{"formula": "cubic Ba2ZrGeO6", "sg": "Fm-3m, cubic", "xc": "PET-OMAD-S (machine-learned potential)", "unit-cell volume (40 atoms) [Å³]": 523.7}
{"formula": "PbCoF4", "sg": "C2/m", "xc": "optPBE-vdW", "unit-cell volume (12 atoms) [Å³]": 188.8}
{"formula": "monoclinic C6H16Cl2GeP2", "sg": "C2/c, monoclinic", "xc": "r2SCAN+rVV10", "unit-cell volume (108 atoms) [Å³]": 1128}
{"formula": "cubic In2CdS4", "sg": "Fd-3m, cubic", "xc": "CHGNet 0.3.0 (machine-learned potential)", "unit-cell volume [Å³]": 1346, "number of atoms in the cell": 56, "volume per atom [Å³]": 24.04}
{"formula": "monoclinic Rb3Ce2MgS6", "sg": "C2/m, monoclinic", "xc": "r2SCAN+rVV10", "unit-cell volume [Å³]": 655.7, "number of atoms in the cell": 24, "volume per atom [Å³]": 27.32}
{"formula": "tetragonal MgHfGa2", "sg": "P4/mmm, tetragonal", "xc": "GGA-PBEsol", "unit-cell volume [Å³]": 68.80, "number of formula units Z": 1}
{"formula": "tetragonal HfSnSi2O8", "sg": "I-4m2, tetragonal", "xc": "GGA-PBEsol", "unit-cell volume [Å³]": 259.4, "number of atoms in the cell": 24, "volume per atom [Å³]": 10.81}
{"formula": "tetragonal vanadyl molybdate (VMoO5)", "sg": "P4/n, tetragonal", "xc": "GGA-PBEsol", "unit-cell volume [Å³]": 190.2, "number of formula units Z": 2, "volume per atom [Å³]": 13.58}
{"formula": "monoclinic Ba2CaAl2P4", "sg": "C2/m, monoclinic", "xc": "r2SCAN+rVV10", "unit-cell volume (Z = 2) [Å³]": 446.2}
{"formula": "BaRu2P2", "sg": "I4/mmm", "xc": "GGA-PBE", "unit-cell volume (Z = 2) [Å³]": 201.1}
{"formula": "tetragonal Ag2CuVO4", "sg": "I-4, tetragonal", "xc": "r2SCAN+rVV10", "unit-cell volume [Å³]": 214.7, "number of atoms in the cell": 16}
{"formula": "hexagonal gallium phosphide (GaP)", "sg": "P-6m2, hexagonal", "xc": "rev-vdW-DF2", "unit-cell volume (Z = 2) [Å³]": 93.19}